| formula | symmetry | functional | result |
|---|---|---|---|
| Co1 F6 Pt1 | R3̄, No. 148 | MACE-MPA-0 (machine-learned potential) | unit-cell volume (hexagonal axes) 329.7 Å³; number of formula units Z 3 |
| PdCu2Be6 | I41/amd | r2SCAN+rVV10 | unit-cell volume (Z = 4) 329.4 Å³ |